Calculated properties

Calculations on RhCoZr2 in Pmc2_1 with r²SCAN yield an ωp of 2.15 eV, a r.m.s. Fermi speed of 2.64 ×10⁵ m/s, a bulk resistivity × electron mean free path of 30.6 ×10⁻¹⁶ Ω m², a ħω_p,min of 2.03 eV, a largest intraband plasma frequency of 2.34 eV and a figure of merit ρλ along the optimal transport axis of 27.1 ×10⁻¹⁶ Ω m². Calculations on In5RhCe in P4/mmm with r²SCAN yield an ωp of 3.65 eV, a r.m.s. Fermi speed of 4.97 ×10⁵ m/s, a bulk resistivity × electron mean free path of 20.7 ×10⁻¹⁶ Ω m², a ħω_p,min of 2.57 eV, a largest intraband plasma frequency of 4.08 eV and a figure of merit ρλ along the optimal transport axis of 17.1 ×10⁻¹⁶ Ω m². With r²SCAN, we obtain for Zr4AsP2 in Cmcm an ωp of 2.67 eV, a r.m.s. Fermi speed of 3.01 ×10⁵ m/s, a bulk resistivity × electron mean free path of 23.4 ×10⁻¹⁶ Ω m², a ħω_p,min of 2.26 eV, a largest intraband plasma frequency of 3.26 eV and a figure of merit ρλ along the optimal transport axis of 18.2 ×10⁻¹⁶ Ω m². With r²SCAN, we obtain for Au6MnZr in C2/m an ωp of 4.34 eV, a r.m.s. Fermi speed of 5.97 ×10⁵ m/s, a bulk resistivity × electron mean free path of 16.6 ×10⁻¹⁶ Ω m², a ħω_p,min of 3.79 eV, a largest intraband plasma frequency of 4.84 eV and a figure of merit ρλ along the optimal transport axis of 13.3 ×10⁻¹⁶ Ω m². With r²SCAN, we obtain for Ni4YP2 in P4_2/mnm an ωp of 2.72 eV, a r.m.s. Fermi speed of 2.24 ×10⁵ m/s, a bulk resistivity × electron mean free path of 16.6 ×10⁻¹⁶ Ω m², a ħω_p,min of 2.51 eV, a largest intraband plasma frequency of 3.09 eV and a figure of merit ρλ along the optimal transport axis of 13.2 ×10⁻¹⁶ Ω m². Calculations on Sc4GaAlO in Cmcm with r²SCAN yield an ωp of 1.26 eV, a r.m.s. Fermi speed of 2.46 ×10⁵ m/s, a bulk resistivity × electron mean free path of 83.3 ×10⁻¹⁶ Ω m², a ħω_p,min of 1.07 eV, a largest intraband plasma frequency of 1.50 eV and a figure of merit ρλ along the optimal transport axis of 64.2 ×10⁻¹⁶ Ω m². With r²SCAN, we obtain for InPd2Dy in Fm-3m an ωp of 6.02 eV, a r.m.s. Fermi speed of 7.38 ×10⁵ m/s and a bulk resistivity × electron mean free path of 10.3 ×10⁻¹⁶ Ω m². With r²SCAN, we obtain for NbRhZn2 in Pmmn an ωp of 3.05 eV, a r.m.s. Fermi speed of 4.50 ×10⁵ m/s, a bulk resistivity × electron mean free path of 24.9 ×10⁻¹⁶ Ω m², a ħω_p,min of 2.58 eV, a largest intraband plasma frequency of 3.73 eV and a figure of merit ρλ along the optimal transport axis of 16.8 ×10⁻¹⁶ Ω m². With r²SCAN, we obtain for Pd5Pt2Al in Pbam an ωp of 4.12 eV, a r.m.s. Fermi speed of 3.00 ×10⁵ m/s, a bulk resistivity × electron mean free path of 10.9 ×10⁻¹⁶ Ω m², a ħω_p,min of 3.47 eV, a largest intraband plasma frequency of 4.88 eV and a figure of merit ρλ along the optimal transport axis of 8.62 ×10⁻¹⁶ Ω m². Calculations on Zn2CuPd4Y in R-3m with r²SCAN yield an ωp of 4.95 eV, a r.m.s. Fermi speed of 5.94 ×10⁵ m/s, a bulk resistivity × electron mean free path of 12.5 ×10⁻¹⁶ Ω m², a ħω_p,min of 3.84 eV, a largest intraband plasma frequency of 5.42 eV and a figure of merit ρλ along the optimal transport axis of 10.7 ×10⁻¹⁶ Ω m². Calculations on BaSrCu3CmO7 in Pmm2 with r²SCAN+U yield an ωp of 1.84 eV, a r.m.s. Fermi speed of 2.92 ×10⁵ m/s, a bulk resistivity × electron mean free path of 50.8 ×10⁻¹⁶ Ω m², a ħω_p,min of 0.23 eV, a largest intraband plasma frequency of 3.04 eV and a figure of merit ρλ along the optimal transport axis of 21.1 ×10⁻¹⁶ Ω m². Calculations on Al3PtSr3Ge2 in P-62m with r²SCAN yield an ωp of 2.88 eV, a r.m.s. Fermi speed of 4.43 ×10⁵ m/s, a bulk resistivity × electron mean free path of 29.3 ×10⁻¹⁶ Ω m², a ħω_p,min of 2.17 eV, a largest intraband plasma frequency of 3.17 eV and a figure of merit ρλ along the optimal transport axis of 24.1 ×10⁻¹⁶ Ω m². With r²SCAN, we obtain for AlTiSc4 in Cmmm an ωp of 2.48 eV, a r.m.s. Fermi speed of 2.32 ×10⁵ m/s, a bulk resistivity × electron mean free path of 19.7 ×10⁻¹⁶ Ω m², a ħω_p,min of 1.68 eV, a largest intraband plasma frequency of 2.82 eV and a figure of merit ρλ along the optimal transport axis of 15.4 ×10⁻¹⁶ Ω m². With r²SCAN, we obtain for ZnPt2Ca2 in C2/c an ωp of 3.31 eV, a r.m.s. Fermi speed of 5.15 ×10⁵ m/s, a bulk resistivity × electron mean free path of 24.7 ×10⁻¹⁶ Ω m², a ħω_p,min of 2.67 eV, a largest intraband plasma frequency of 4.05 eV and a figure of merit ρλ along the optimal transport axis of 17.3 ×10⁻¹⁶ Ω m². With r²SCAN, we obtain for Zr4HfO in C2/c an ωp of 2.13 eV, a r.m.s. Fermi speed of 2.63 ×10⁵ m/s, a bulk resistivity × electron mean free path of 30.7 ×10⁻¹⁶ Ω m², a ħω_p,min of 1.81 eV, a largest intraband plasma frequency of 2.59 eV and a figure of merit ρλ along the optimal transport axis of 21.4 ×10⁻¹⁶ Ω m². With r²SCAN+rVV10, we obtain for Bi5Ga2In5 in C2/m an ωp of 5.19 eV, a r.m.s. Fermi speed of 8.39 ×10⁵ m/s, a bulk resistivity × electron mean free path of 16.5 ×10⁻¹⁶ Ω m², a ħω_p,min of 3.43 eV, a largest intraband plasma frequency of 6.75 eV and a figure of merit ρλ along the optimal transport axis of 11.0 ×10⁻¹⁶ Ω m². With r²SCAN, we obtain for PdRh2Nb2 in C2/m an ωp of 4.52 eV, a r.m.s. Fermi speed of 3.88 ×10⁵ m/s, a bulk resistivity × electron mean free path of 10.1 ×10⁻¹⁶ Ω m², a ħω_p,min of 4.25 eV, a largest intraband plasma frequency of 4.80 eV and a figure of merit ρλ along the optimal transport axis of 8.91 ×10⁻¹⁶ Ω m². With r²SCAN, we obtain for Sn2Pt7MgP2 in I4/mmm an ωp of 4.34 eV, a r.m.s. Fermi speed of 5.21 ×10⁵ m/s, a bulk resistivity × electron mean free path of 16.0 ×10⁻¹⁶ Ω m², a ħω_p,min of 3.25 eV, a largest intraband plasma frequency of 4.80 eV and a figure of merit ρλ along the optimal transport axis of 13.6 ×10⁻¹⁶ Ω m². With r²SCAN, we obtain for AlAgPd6 in P4/mmm an ωp of 5.57 eV, a r.m.s. Fermi speed of 4.47 ×10⁵ m/s, a bulk resistivity × electron mean free path of 8.75 ×10⁻¹⁶ Ω m², a ħω_p,min of 5.57 eV, a largest intraband plasma frequency of 5.58 eV and a figure of merit ρλ along the optimal transport axis of 8.40 ×10⁻¹⁶ Ω m². Calculations on Ni4YP3 in P4/mmm with r²SCAN yield an ωp of 4.84 eV, a r.m.s. Fermi speed of 4.54 ×10⁵ m/s, a bulk resistivity × electron mean free path of 9.95 ×10⁻¹⁶ Ω m², a ħω_p,min of 4.57 eV, a largest intraband plasma frequency of 4.97 eV and a figure of merit ρλ along the optimal transport axis of 9.42 ×10⁻¹⁶ Ω m². With r²SCAN, we obtain for calcium pernitride in I4/mmm an ωp of 1.04 eV, a r.m.s. Fermi speed of 2.44 ×10⁵ m/s, a bulk resistivity × electron mean free path of 127 ×10⁻¹⁶ Ω m², a ħω_p,min of 0.72 eV, a largest intraband plasma frequency of 1.49 eV and a figure of merit ρλ along the optimal transport axis of 77.0 ×10⁻¹⁶ Ω m². With r²SCAN, we obtain for PtNi3Y4 in Pm an ωp of 3.47 eV, a r.m.s. Fermi speed of 3.63 ×10⁵ m/s, a bulk resistivity × electron mean free path of 16.0 ×10⁻¹⁶ Ω m², a ħω_p,min of 2.63 eV, a largest intraband plasma frequency of 3.95 eV and a figure of merit ρλ along the optimal transport axis of 12.8 ×10⁻¹⁶ Ω m². Calculations on IrRhBaB2 in I-4m2 with r²SCAN yield an ωp of 2.74 eV, a r.m.s. Fermi speed of 4.76 ×10⁵ m/s, a bulk resistivity × electron mean free path of 33.7 ×10⁻¹⁶ Ω m², a ħω_p,min of 2.25 eV, a largest intraband plasma frequency of 2.95 eV and a figure of merit ρλ along the optimal transport axis of 28.9 ×10⁻¹⁶ Ω m². Calculations on MnAgTe2 in Ibam with r²SCAN+rVV10 yield an ωp of 2.44 eV, a r.m.s. Fermi speed of 4.67 ×10⁵ m/s, a bulk resistivity × electron mean free path of 40.5 ×10⁻¹⁶ Ω m², a ħω_p,min of 2.21 eV, a largest intraband plasma frequency of 2.68 eV and a figure of merit ρλ along the optimal transport axis of 32.7 ×10⁻¹⁶ Ω m². Calculations on Yb2Au3Sn2 in R-3m with r²SCAN yield an ωp of 2.70 eV, a r.m.s. Fermi speed of 3.53 ×10⁵ m/s, a bulk resistivity × electron mean free path of 25.5 ×10⁻¹⁶ Ω m², a ħω_p,min of 1.96 eV, a largest intraband plasma frequency of 3.00 eV and a figure of merit ρλ along the optimal transport axis of 20.7 ×10⁻¹⁶ Ω m². Calculations on ordered Ba1.5Sr3.5Ga2 in C2/m with r²SCAN yield an ωp of 0.98 eV, a r.m.s. Fermi speed of 1.46 ×10⁵ m/s, a bulk resistivity × electron mean free path of 83.9 ×10⁻¹⁶ Ω m², a ħω_p,min of 0.75 eV, a largest intraband plasma frequency of 1.24 eV and a figure of merit ρλ along the optimal transport axis of 61.3 ×10⁻¹⁶ Ω m². Calculations on YAg6F12 in R-3 with r²SCAN yield an ωp of 0.28 eV, a r.m.s. Fermi speed of 0.51 ×10⁵ m/s, a bulk resistivity × electron mean free path of 348 ×10⁻¹⁶ Ω m², a ħω_p,min of 0.24 eV, a largest intraband plasma frequency of 0.29 eV and a figure of merit ρλ along the optimal transport axis of 314 ×10⁻¹⁶ Ω m². Calculations on NbBaS4 in C2/c with r²SCAN+rVV10 yield an ωp of 1.00 eV, a r.m.s. Fermi speed of 2.18 ×10⁵ m/s, a bulk resistivity × electron mean free path of 115 ×10⁻¹⁶ Ω m², a ħω_p,min of 0.56 eV, a largest intraband plasma frequency of 1.41 eV and a figure of merit ρλ along the optimal transport axis of 64.2 ×10⁻¹⁶ Ω m². With r²SCAN, we obtain for Sn2PtBaGe in I4mm an ωp of 3.83 eV, a r.m.s. Fermi speed of 6.91 ×10⁵ m/s, a bulk resistivity × electron mean free path of 24.4 ×10⁻¹⁶ Ω m², a ħω_p,min of 3.54 eV, a largest intraband plasma frequency of 3.96 eV and a figure of merit ρλ along the optimal transport axis of 23.5 ×10⁻¹⁶ Ω m². Calculations on Sn2In2Au3 in C2/m with r²SCAN yield an ωp of 6.14 eV, a r.m.s. Fermi speed of 9.32 ×10⁵ m/s, a bulk resistivity × electron mean free path of 12.9 ×10⁻¹⁶ Ω m², a ħω_p,min of 5.89 eV, a largest intraband plasma frequency of 6.33 eV and a figure of merit ρλ along the optimal transport axis of 12.0 ×10⁻¹⁶ Ω m². With r²SCAN, we obtain for Sr2Ir3PdGa4 in P-4m2 an ωp of 3.70 eV, a r.m.s. Fermi speed of 5.14 ×10⁵ m/s, a bulk resistivity × electron mean free path of 19.3 ×10⁻¹⁶ Ω m², a ħω_p,min of 3.07 eV, a largest intraband plasma frequency of 3.97 eV and a figure of merit ρλ along the optimal transport axis of 16.5 ×10⁻¹⁶ Ω m². Calculations on La4CS3 in P2/c with r²SCAN yield an ωp of 3.34 eV, a r.m.s. Fermi speed of 5.21 ×10⁵ m/s, a bulk resistivity × electron mean free path of 24.4 ×10⁻¹⁶ Ω m², a ħω_p,min of 2.73 eV, a largest intraband plasma frequency of 3.66 eV and a figure of merit ρλ along the optimal transport axis of 20.7 ×10⁻¹⁶ Ω m².